| crystal | space group | method | result |
|---|---|---|---|
| K2LiPb6 | P-3m1 | r²SCAN | unit cell volume 293.2 Å³; number of formula units Z 1 |
| Ti3InH | Pm-3m | r²SCAN | conventional cell volume 72.80 Å³; number of atoms in the cell 5 |
| AuCuK2Te2 | P-6m2 | MACE-MPA-0 (machine-learned potential) | unit cell volume (6 atoms) 189.5 Å³ |
| Zr3GeO8 | I-42m | r²SCAN | volume of the unit cell 264.0 Å³; number of atoms in the cell 24 |
| Au2ScY3 | Pmc2_1 | r²SCAN | volume of the conventional unit cell 302.5 Å³; number of atoms in the cell 12 |
| Mg2SeTe | R3m | r2SCAN+rVV10 | volume of the unit cell (hexagonal axes, 12 atoms) 354.7 Å³ |
| Cs4Ag2PAs | Amm2 | r²SCAN | volume of the unit cell 577.8 Å³; number of formula units Z 2; volume per atom 36.12 Å³ |
| CaCr7Mn16O32 | P1 | HSE | unit cell volume (Z = 1) 615.4 Å³; volume per atom 10.99 Å³ |
| cristobalite-type BPO4 | I-4 | r2SCAN+rVV10 | cell volume V (Z = 2) 123.4 Å³ |
| CePdBi | P63/mmc | HISS | unit cell volume 155.6 Å³; number of formula units Z 2 |
| alpha-Ti | P63/mmc | PET-OMat-S (machine-learned potential) | unit-cell volume (2 atoms) 34.64 Å³; volume per atom 17.32 Å³ |
| Ta3V7Si6 | P-62m | r²SCAN | conventional cell volume 222.4 Å³; number of formula units Z 1 |